{"formula": "Sr5Pt2Zn5", "sg": "C2/m", "xc": "r2SCAN", "cell volume [Å³]": 655.0, "number of formula units Z": 2}
{"formula": "cubic sodium metatantalate", "xc": "LDA", "cell volume [Å³]": 60.46, "number of atoms in the cell": 5}
{"formula": "CaMg2As2", "sg": "P-3m1, trigonal", "xc": "r2SCAN", "cell volume (Z = 1) [Å³]": 116.5}
{"formula": "Sc3GaAl2N6", "sg": "P3m1, trigonal", "xc": "SCAN+rVV10", "cell volume [Å³]": 150.1, "number of atoms in the cell": 12}
{"formula": "stibnite (diantimony trisulfide)", "xc": "PET-MAD-S 1.6+D3(BJ) (machine-learned potential)", "cell volume [Å³]": 490.3, "number of formula units Z": 4}
{"formula": "HfMoN2", "sg": "P-6m2, hexagonal", "xc": "MACE-MPA-0 (machine-learned potential)", "remark": "doubtful: it relaxed to a cell whose proportions differ from the given one's by over 8%", "cell volume [Å³]": 43.49, "number of formula units Z": 1}
{"formula": "orthorhombic NaH2N", "xc": "PBEsol+D3(BJ)", "cell volume [Å³]": 640.7, "number of atoms in the cell": 64}
{"formula": "NaLiH3", "sg": "Pm-3m, cubic", "xc": "r2SCAN", "cell volume [Å³]": 47.55, "number of formula units Z": 1, "volume per atom [Å³]": 9.510}